Cu2ScTe3 (space group C2/m) | r²SCAN, harmonic | ω_max (r2SCAN) 245 cm-1 | r2SCAN frequency of the softest cell-doubling mode (imaginary shown as negative) 21 cm-1 | upper-to-lower edge frequency ratio of the lowest phonon band gap (r2SCAN, 1 if no gap) 1 | one-dimensional root-mean-square displacement of copper at 0 K from r2SCAN 0.0501 Å | copper phonon band centre ω_av (r2SCAN) 130 cm-1 | Cu-sublattice mean force constant at the r2SCAN level 72 N/m